First-principles data

| Formula | Symmetry | Method | Smallest vertical gap relative to the band gap Eg, both from DD-r2SCANH [eV] |
|---|---|---|---|
| YTeI | Pmmn | DD-r²SCANH with spin-orbit coupling | 0.06 |
| As1 Cs2 P1 Si1 | P-1, triclinic | DD-r²SCANH with spin-orbit coupling | 0.38 |
| Bi1 Li1 Se2 | R-3m, rhombohedral | DD-r²SCANH with spin-orbit coupling | 0.00 |
| CsNbN2 | Fd-3m | DD-r²SCANH with spin-orbit coupling | 0.01 |
| BaSr3H4I4 | P4mm | DD-r²SCANH with spin-orbit coupling | 0.00 |
| K3 O2 Rb1 | P4/nmm, tetragonal | DD-r²SCANH with spin-orbit coupling | 0.02 |
| B3 Fr1 O5 | P212121, orthorhombic | DD-r²SCANH with spin-orbit coupling | 0.02 |
| Na4BiInO6 | C2 | DD-r²SCANH with spin-orbit coupling | 0.10 |
| K3GeClF6 | P63mc | DD-r²SCANH with spin-orbit coupling | 0.00 |
| B2 Cs1 O6 Ta1 | R-3m, rhombohedral | DD-r²SCANH with spin-orbit coupling | 0.01 |
| As2 S1 Sn1 | Pmn21, orthorhombic | DD-r²SCANH with spin-orbit coupling | 0.16 |
| Al2 In1 Na1 Te4 | I422, tetragonal | DD-r²SCANH with spin-orbit coupling | 0.05 |
| Ga2 Mg1 Te4 | I-4, tetragonal | DD-r²SCANH with spin-orbit coupling | 0.31 |
| Bi1 O3 Rb1 Sr1 | P-3, trigonal | DD-r²SCANH with spin-orbit coupling | 0.34 |
| Ge2 Hg2 O5 | C2, monoclinic | DD-r²SCANH with spin-orbit coupling | 0.34 |
| rhombohedral BaTiO3 | R3m, rhombohedral | DD-r²SCANH with spin-orbit coupling | 0.26 |